DFT results

| Compound | Functional | Result |
|---|---|---|
| BeO(112̄0) grown on CuGaS₂(101) | r2SCAN+rVV10 with HSE06 band edges | valence band offset ΔEv (positive if lower in CuGaS₂) -3.18 eV; conduction band offset ΔEc (positive if lower in CuGaS₂) 4.23 eV |
| Ba₂ZnAs₂(110) grown on MgF₂(110) | r2SCAN+rVV10 with HSE06 band edges | valence band offset ΔEv (positive if lower in MgF₂) 8.09 eV; conduction band offset ΔEc (positive if lower in MgF₂) -0.43 eV |
| NaYS₂(101̄4) grown on GaAs(110), fit 4 | r2SCAN+rVV10 with HSE06 band edges | valence band offset ΔEv (positive if lower in GaAs) -1.50 eV; conduction band offset ΔEc (positive if lower in GaAs) 0.379 eV |
| hexagonal MoS₂(0001) grown on Si(111), fit 2 | r2SCAN+rVV10 with HSE06 band edges | valence band offset ΔEv (positive if lower in Si) -0.0713 eV; conduction band offset ΔEc (positive if lower in Si) 0.259 eV |